First-principles data

## trigonal Co4Pd3Ni3 [No. 156]
DFT-r2SCAN results
conventional cell volume (10 atoms): 121.6 Å³
volume per atom: 12.16 Å³

## trigonal CaLa2C [No. 164]
DFT-PBEsol results
conventional cell volume: 120.0 Å³
number of formula units Z: 1

## monoclinic Ce3EuErN5 [No. 11]
DFT-r2SCAN results
conventional cell volume: 317.4 Å³
number of formula units Z: 2

## GdAgS2 [R3m]
DFT-PBE results
conventional cell volume (hexagonal axes, 12 atoms): 323.6 Å³